{"formula": "luzonite-type In0.25Ga0.75P", "xc": "r²SCAN", "remark": "signs depend on the cell's orientation", "r41 [pm/V]": -1.59}